Computed values

Within r²SCAN, SrYMg2Au4 (R-3m) is found to have a Sr 4d projected DOS at the Fermi level (states/eV per Sr atom) of 0.66, an Y 4d projected DOS at the Fermi level (states/eV per Y atom) of 0.97 and an Au 5d projected DOS at the Fermi level (states/eV per Au atom) of 0.050.